Calculated properties

r²SCAN+rVV10 run on Mg3Nb6O11 (P-3m1) finished: formation enthalpy = -2.73 eV per atom
r²SCAN run on CsNF6 (#166) finished: distance to the convex hull = 235 meV/atom, E_coh per atom = 2.16 eV per atom, crystal density = 3.38 g cm⁻³